Simulation summary

LAK gives TaGe (tantalum germanide) in F-43m a unit cell volume of 206.3 Å³, a number of atoms in the cell of 8 and a volume per atom of 25.79 Å³.
r²SCAN gives Mn2Co2Ni5 in C2/m a volume of the unit cell of 204.0 Å³, a number of atoms in the cell of 18 and a volume per atom of 11.34 Å³.
r²SCAN gives CCr2N2Ta in Amm2 a unit cell volume of 109.5 Å³, a number of formula units Z of 2 and a volume per atom of 9.121 Å³.
GGA-PBEsol gives Na2Ba2UO2S4 in P-1 a cell volume V of 249.6 Å³, a number of formula units Z of 1 and a volume per atom of 22.69 Å³.
HSE predicts that Ca4Mg5V6O24 (calcium magnesium vanadium oxide) in I4_122 has a conventional cell volume (156 atoms) of 1891 Å³.
GGA-PBE predicts that intermetallic Rb3AuSn4 in Pmmn has a cell volume V of 655.8 Å³, a number of formula units Z of 2 and a volume per atom of 40.99 Å³.
GGA-PBEsol predicts that Al8Ge (aluminum germanide) in I4/mmm has a volume of the unit cell of 294.8 Å³ and a number of atoms in the cell of 18.
GGA-PBEsol predicts that GePSb2Sc4 in P-3m1 has a unit-cell volume of 173.3 Å³ and a number of atoms in the cell of 8.
SevenNet-l3i5 (machine-learned potential) gives La2YLuO6 in Pm a unit-cell volume of 149.4 Å³ and a number of formula units Z of 1.
PET-OMat-S (machine-learned potential) predicts that GaAlP2 (gallium aluminum phosphide) in P3m1 has a cell volume of 83.59 Å³ and a number of atoms in the cell of 4.
HSE predicts that Au2CdGeS3Te in Cm has a cell volume of 402.8 Å³ and a number of formula units Z of 2.
r²SCAN gives RuOsP4 (ruthenium osmium phosphide) in P2/m a cell volume (6 atoms) of 88.14 Å³.